Calculated properties

| Crystal | Symmetry | Case | experiment | Theory | Remark | Result |
|---|---|---|---|---|---|---|
| HfZr2NiAu2Al3 | Amm2, #38 | - | - | r²SCAN | - | E above hull 0.0 meV/atom; cohesive energy per atom 5.15 eV per atom; N(EF) 0.35 per eV per atom; band-structure Sommerfeld coefficient γ_band 7.29 mJ/(mol K²); calculated density 9.42 g/cm^3; DFT+SOC formation energy -0.738 eV per atom |
| Hf2AlGe4 | P-4m2, #115 | - | - | r²SCAN | - | E above hull 87 meV/atom; cohesive energy per atom 4.90 eV per atom; N(EF) 0.27 per eV per atom; band-structure Sommerfeld coefficient γ_band 4.41 mJ/(mol K²); calculated density 8.60 g/cm^3; DFT+SOC formation energy -0.355 eV per atom |
| RhPt2Sn | P4/mmm, #123 | -2.4% [110] uniaxial strain | - | PBEsol+DMFT | - | electronic specific heat coefficient 7.256 mJ/(mol K²) |
| Ti12Al3Sb | Pmmm, #47 | - | - | r²SCAN | - | E above hull 49 meV/atom; cohesive energy per atom 4.63 eV per atom; N(EF) 0.95 per eV per atom; band-structure Sommerfeld coefficient γ_band 35.7 mJ/(mol K²); calculated density 4.65 g/cm^3; DFT+SOC formation energy -0.283 eV per atom |
| Ta2Ru3CrN6 | C2/m, #12 | - | - | PBEsol+DMFT | - | electronic specific heat coefficient 37.88 mJ/(mol K²) |
| Ta4Mo | R-3m, #166 | - | - | PBEsol+DMFT | - | electronic specific heat coefficient 14.420 mJ/(mol K²) |
| WPtNi2Ge2 | P4mm | - | - | PBEsol+DMFT | - | electronic specific heat coefficient 8.478 mJ/(mol K²) |
| amorphous Sb20Ag15As15Se50 | - | - | - | r2SCAN+rVV10 | a learned potential made the glass | phonon entropy Sph (T = 300 K) 5.41 k_B per atom; ZPE 22.2 meV/atom |
| RuPdPt4 | P4/mmm, #123 | - | - | r²SCAN | - | E above hull 7 meV/atom; cohesive energy per atom 5.54 eV per atom; N(EF) 1.27 per eV per atom; band-structure Sommerfeld coefficient γ_band 17.94 mJ/(mol K²); calculated density 18.35 g/cm^3; DFT+SOC formation energy -0.023 eV per atom |
| Mg3MnNi2 | Fd-3m, #227 | - | - | r²SCAN | - | 50 K vibrational entropy 7.8 J/(mol K); 100 K vibrational entropy 42.0 J/(mol K); 200 K vibrational entropy 114.0 J/(mol K); 298 K vibrational entropy 166.8 J/(mol K); 600 K vibrational entropy 266.4 J/(mol K); 1000 K vibrational entropy 342.0 J/(mol K) |
| TiNi2Au | Pmmn, #59 | - | - | r²SCAN | - | E above hull 79 meV/atom; cohesive energy per atom 4.71 eV per atom; N(EF) 0.56 per eV per atom; band-structure Sommerfeld coefficient γ_band 5.24 mJ/(mol K²); calculated density 11.38 g/cm^3; DFT+SOC formation energy -0.380 eV per atom |
| Mg2InSbO6 | R3 | - | - | r²SCAN | - | 50 K vibrational entropy 6 J/(mol K); 100 K vibrational entropy 30 J/(mol K); 200 K vibrational entropy 99 J/(mol K); 298 K vibrational entropy 164 J/(mol K); 600 K vibrational entropy 312 J/(mol K); 1000 K vibrational entropy 433 J/(mol K) |
| La4Ti3O12 | R-3, #148 | - | - | r2SCAN, quasi-harmonic to first order, at constant pressure, with the electrons' part, if any | - | r2SCAN isobaric heat capacity at room temperature 386 J/(mol K) |
| Ag2ZnSnS4 | I-42m | - | - | r²SCAN | - | 50 K vibrational entropy 56.0 J/(mol K); 100 K vibrational entropy 121.6 J/(mol K); 200 K vibrational entropy 223.2 J/(mol K); 298 K vibrational entropy 294.4 J/(mol K); 600 K vibrational entropy 427.2 J/(mol K); 1000 K vibrational entropy 528.0 J/(mol K) |
| RuPd4Al5 | P4/mmm, #123 | - | - | r²SCAN | - | E above hull 27 meV/atom; cohesive energy per atom 4.96 eV per atom; N(EF) 0.25 per eV per atom; band-structure Sommerfeld coefficient γ_band 5.9 mJ/(mol K²); calculated density 7.85 g/cm^3 |
| ScNb2Mn3 | P4/mmm, #123 | at 2 gigapascals | - | PBEsol+DMFT | doubtful: the result may owe much to the strain of another method's geometry | electronic specific heat coefficient 29.154 mJ/(mol K²) |
| Y4OsBr4 | C2/c, #15 | - | - | r2SCAN+rVV10 | - | constant-volume heat capacity (Cv, 50 K) 90.9 J/(mol K); constant-volume heat capacity (Cv, 100 K) 169.2 J/(mol K); constant-volume heat capacity (Cv, 200 K) 207.9 J/(mol K); constant-volume heat capacity (Cv, 298 K) 216.9 J/(mol K); constant-volume heat capacity (Cv, 600 K) 222.3 J/(mol K); constant-volume heat capacity (Cv, 1000 K) 224.1 J/(mol K) |
| RuCrP2 | Pmc2_1, #26 | - | - | PBEsol+DMFT | - | electronic specific heat coefficient 10.716 mJ/(mol K²) |
| Zr6SnTe | Pm-3, #200 | - | - | r²SCAN | - | E above hull 92 meV/atom; cohesive energy per atom 5.37 eV per atom; N(EF) 1.13 per eV per atom; band-structure Sommerfeld coefficient γ_band 21.20 mJ/(mol K²); calculated density 7.44 g/cm^3; DFT+SOC formation energy -0.405 eV per atom |
| La2HfO5 | C2/c | - | - | r²SCAN | - | 50 K vibrational entropy 16.0 J/(mol K); 100 K vibrational entropy 55.2 J/(mol K); 200 K vibrational entropy 131.2 J/(mol K); 298 K vibrational entropy 192.0 J/(mol K); 600 K vibrational entropy 316.8 J/(mol K); 1000 K vibrational entropy 416.0 J/(mol K) |
| Nb2Ni2Al | Cmmm | - | - | r²SCAN | - | E above hull 65 meV/atom; cohesive energy per atom 5.48 eV per atom; N(EF) 0.61 per eV per atom; band-structure Sommerfeld coefficient γ_band 7.20 mJ/(mol K²); calculated density 7.71 g/cm^3 |
| SrNiSi | P4/nmm | - | - | PBEsol+DMFT | - | electronic specific heat coefficient 5.226 mJ/(mol K²) |
| PdPt2Si4 | R-3m | - | - | PBEsol+DMFT | - | electronic specific heat coefficient 5.460 mJ/(mol K²) |
| Co2Pd | Fd-3m | - | - | r²SCAN | - | E above hull 32 meV/atom; cohesive energy per atom 4.50 eV per atom; N(EF) 0.69 per eV per atom; band-structure Sommerfeld coefficient γ_band 4.92 mJ/(mol K²); calculated density 10 g/cm^3 |
| Rh2PtGa | P4/mmm, #123 | - | - | r²SCAN | - | E above hull 49 meV/atom; cohesive energy per atom 5.21 eV per atom; N(EF) 0.69 per eV per atom; band-structure Sommerfeld coefficient γ_band 6.52 mJ/(mol K²); calculated density 13.78 g/cm^3; DFT+SOC formation energy -0.356 eV per atom |
| ordered Hf0.5Zr1.5Pd | P4mm, #99 | - | - | r2SCAN, harmonic | - | ratio of upper to lower edge energy of the lowest-energy phonon gap with the r2SCAN meta-GGA (taken as 1 if gapless) 1; vibrational zero-point energy at the r²SCAN level 23.7 meV/atom; phonon entropy at 298 K calculated with r2SCAN 118.5 J/(mol K) |
| Ca2InBiSb | P21/m | - | - | r2SCAN+rVV10 | - | E above hull 32 meV/atom; cohesive energy per atom 3.32 eV per atom; N(EF) 0.18 per eV per atom; band-structure Sommerfeld coefficient γ_band 2.05 mJ/(mol K²); calculated density 5.70 g/cm^3; DFT+SOC formation energy -0.833 eV per atom |
| Ta3Co5B2 | P4/mbm | - | - | r²SCAN | - | E above hull 39 meV/atom; cohesive energy per atom 6.36 eV per atom; N(EF) 0.26 per eV per atom; band-structure Sommerfeld coefficient γ_band 6.2 mJ/(mol K²); calculated density 12.4 g/cm^3; DFT+SOC formation energy -0.373 eV per atom |
| Ca3Ni2O7 | Cmc2_1, #36 | - | - | r2SCAN+U | - | E above hull 76 meV/atom; N(EF) 0.14 per eV per atom; band-structure Sommerfeld coefficient γ_band 3.8 mJ/(mol K²); calculated density 4.42 g/cm^3 |
| MgTa4Ru5 | P4/mmm, #123 | - | - | r²SCAN | - | E above hull 55 meV/atom; cohesive energy per atom 6.92 eV per atom; N(EF) 0.60 per eV per atom; band-structure Sommerfeld coefficient γ_band 14.0 mJ/(mol K²); calculated density 13.29 g/cm^3; DFT+SOC formation energy -0.427 eV per atom |
| Rb2PdI2Br4 | I4/mmm, #139 | - | - | r2SCAN+rVV10 | - | 50 K vibrational entropy 119.7 J/(mol K); 100 K vibrational entropy 236.7 J/(mol K); 200 K vibrational entropy 378.0 J/(mol K); 298 K vibrational entropy 464.4 J/(mol K); 600 K vibrational entropy 619.2 J/(mol K); 1000 K vibrational entropy 733.5 J/(mol K) |
| L12 Pd3Sn | Pm-3m, #221 | - | linear thermal expansion coefficient 12.8 10⁻⁶/K (293 K) | r²SCAN | - | mean linear expansion coefficient α at room temperature 13.51 10⁻⁶/K; Grüneisen coefficient at a temperature of 300 K 2.742; molar heat capacity at constant pressure and 300 K 99.60 J/(mol K); entropy at 298.15 K 155.80 J/(mol K) |